Calculated properties

HSE06 predicts that SrSnS$_{3}$ (Pm$\bar{3}$m, no. 221) has a unit-cell volume of 123.7 Å³, a number of formula units Z of 1 and a volume per atom of 24.73 Å³.
r2SCAN predicts that BaSn2S2 (P-3m1) has a unit-cell volume of 174.7 Å³ and a number of atoms in the cell of 5.
PBEsol predicts that Ag$_{2}$SnSbSe$_{4}$ (P2/m, no. 10) has a unit-cell volume of 180.0 Å³ and a number of atoms in the cell of 8.
r2SCAN gives Ca2Pd6Sn (P-3m1) a unit-cell volume of 170.5 Å³ and a number of formula units Z of 1.